Computed values

| formula | symmetry | functional | remark | computed bandgap [eV] |
|---|---|---|---|---|
| CsRhNp2S4 | Cmcm | DFT-HSE06 | - | 0.00 |
| cubic FeAg3 | Pm-3m | r²SCAN+SOC | not the ground state | 0.00 |